{"compound": "MgNb18Ga11", "space_group": "#5", "system": "dilute Mg solute", "method": "r²SCAN", "remark": "with the Mg on Nb", "dopant heat of solution ΔH_sol [eV]": 0.41, "dopant ΔH_sol at saturation [eV]": 0.49, "volume change per dopant atom [Å³]": 2.2, "solute-vacancy binding energy [eV]": 0.52}
{"compound": "W31Cd", "space_group": "#225", "system": "dilute Cd solute", "method": "r²SCAN", "dopant heat of solution ΔH_sol [eV]": 2.45, "dopant ΔH_sol at saturation [eV]": 2.45, "volume change per dopant atom [Å³]": 2.6, "solute-vacancy binding energy [eV]": 0.68}